DFT results

We ran r2SCAN meta-GGA on CaIn(BO3)2 [No. 148] and found that its dip position in the reflection spectrum is 510 nm and its R at the reflectance dip is 4 %.
When SbS24Cl3 [R3m] is calculated with r²SCAN+rVV10, the formation enthalpy is -0.15 eV/atom.
We ran TM on iron(II,III) oxide [No. 141] and found that its density of states within about 0.4 eV of the Fermi energy is 0.692 states/eV per atom, its spin polarisation in the vicinity of the Fermi level is -46.97 % and its maximum local spin moment is 3.974 μB. In the lab, Fe3O4 (Fd-3m) shows an ordered moment of 3.82 μB (for Fe, A site, polarized neutron diffraction).
When MgAg3Sn2 [No. 63] is calculated with r2SCAN meta-GGA, the abs. cross section per particle volume (small sphere in water, 400–700 nm) is 12 μm²/μm³ and the abs. cross section per particle volume (small sphere in water, 700–1350 nm) is 2.7 μm²/μm³.